Computed values

Formula, Space group, Theory, Result
Ga₂AlBSb₄, No. 156, DFT (PBEsol), unit-cell volume (8 atoms) 207.1 Å³
HfSSe, No. 186, DFT-LDA, unit-cell volume 134.7 Å³; number of atoms in the cell 6
K₂PtO₂ (potassium platinum oxide), No. 71, r2SCAN+rVV10, unit-cell volume (10 atoms) 160.7 Å³; volume per atom 16.07 Å³
K₁₂(AsO₅)(AsO₄)₃, No. 1, r2SCAN+rVV10, unit-cell volume (33 atoms) 571.2 Å³